{"formula": "hexagonal V₂W", "sg": "P6₃/mmc", "xc": "PBEsol+DMFT", "electronic heat capacity coefficient γ [mJ/(mol K²)]": 4.965}
{"formula": "hexagonal Ni₂AgCu₂In", "sg": "P6̄m2", "xc": "PBEsol+DMFT", "electronic heat capacity coefficient γ [mJ/(mol K²)]": 11.814}
{"formula": "monoclinic IrPtCo₆Si₄", "sg": "Pm", "case": "(001)-plane biaxial strain: +0.5%", "xc": "PBEsol+DMFT", "electronic heat capacity coefficient γ [mJ/(mol K²)]": 51.68}
{"formula": "Y4NbN5", "sg": "I4", "xc": "PBEsol+DMFT", "electronic heat capacity coefficient γ [mJ/(mol K²)]": 6.84}
{"formula": "tetragonal NiPt₅Al₂", "sg": "I4/mmm", "xc": "PBEsol+DMFT", "electronic heat capacity coefficient γ [mJ/(mol K²)]": 24.064}
{"formula": "monoclinic Pd₃Ag₈", "sg": "C2/m", "xc": "PBEsol+DMFT", "electronic heat capacity coefficient γ [mJ/(mol K²)]": 6.39}
{"formula": "Ti4CuGa", "sg": "I422", "xc": "PBEsol+DMFT", "electronic heat capacity coefficient γ [mJ/(mol K²)]": 26.364}
{"formula": "hexagonal HfCoSn", "sg": "P6̄2m", "xc": "PBEsol+DMFT", "electronic heat capacity coefficient γ [mJ/(mol K²)]": 2.883}
{"formula": "tetragonal Ta₂Ag₉Ni", "sg": "I4/mmm", "case": "I4/mmm ordered phase, 56% dissimilar pairs", "xc": "PBEsol+DMFT", "electronic heat capacity coefficient γ [mJ/(mol K²)]": 13.93}
{"formula": "(110)-oriented tetragonal Ta₅Fe surface", "sg": "P4/mmm", "case": "4.5 Å thin film", "xc": "PBEsol+DMFT", "electronic heat capacity coefficient γ [mJ/(mol K²)]": 13.482}
{"formula": "VCrC", "sg": "P-31m", "xc": "PBEsol+DMFT", "electronic heat capacity coefficient γ [mJ/(mol K²)]": 7.029}
{"formula": "monoclinic NiBi₂", "sg": "C2/m", "case": "under uniaxial strain of +0.8% in the [001] direction", "xc": "PBEsol+DMFT", "electronic heat capacity coefficient γ [mJ/(mol K²)]": 3.765}
{"formula": "RuCo3", "sg": "P-3m1", "case": "(10-10) surface, 4.4 Å film", "xc": "PBEsol+DMFT", "electronic heat capacity coefficient γ [mJ/(mol K²)]": 80.04}
{"formula": "trigonal Ta₂NbSiC₄", "sg": "P3m1", "xc": "PBEsol+DMFT", "electronic heat capacity coefficient γ [mJ/(mol K²)]": 9.352}
{"formula": "monoclinic RhCuTe₄", "sg": "P2/m", "case": "under 8 GPa pressure", "xc": "PBEsol+DMFT", "electronic heat capacity coefficient γ [mJ/(mol K²)]": 6.246}
{"formula": "(110)-oriented tetragonal Ti₂CrCo surface", "sg": "P4/mmm", "case": "4.2 Å thin film", "xc": "PBEsol+DMFT", "electronic heat capacity coefficient γ [mJ/(mol K²)]": 13.340}